Computed values

formula; space group; case; functional; remark; result
KRbS; Pnma, orthorhombic; chlorine incorporated on the sulfur sublattice, in the growth limit that most favours this defect; r²SCAN+rVV10 with HSE06 band edges; -; "formation energy with Fermi level at valence band top (charge +1) -2.04 eV; formation energy with Fermi level at valence band top (charge 0) 1.30 eV"
CaO8Tc2; P-3m1, trigonal; -; vdW-DF2; -; theoretical band gap 3.0 eV
Pd2Pt5Zr(101) slab; I4/mmm, tetragonal; Pd-terminated, with Pt and Zr beneath; DFT (r2SCAN); -; work function 4.7 eV
ordered Mg0.6Zn0.4Se; I-4m2, tetragonal; [110] axis strained uniaxially by +1%; DFT (r2SCAN); -; "lattice constant a 4.127 Å; lattice constant c 29.20 Å; density 3.997 g/cm³; mean distance to the nearest neighbour 2.520 Å; shortest distance from Se to its first shell of neighbours 2.474 Å; longest distance from Se to its first shell of neighbours 2.565 Å"
AtBr7Nb3; P3m1, trigonal; -; hybrid DFT (HSE06); -; theoretical least direct gap 1.22 eV
Ag2AsS4Tl(100) slab; I222, orthorhombic; 10.0 Å thick film; WC; doubtful: it includes the strain energy of another functional's geometry; surface energy 0.2 J/m²
AgYPo2; Imma; -; DFT (r2SCAN); -; energy of formation -0.7 eV per atom
ordered Ga0.25Al0.75As0.25Sb0.75; P3m1, trigonal; [0001] axis strained uniaxially by +1.2%; PET-OMAD-S (machine-learned potential); -; lowest optical phonon at the zone centre (negative if imaginary) 42.28 cm⁻¹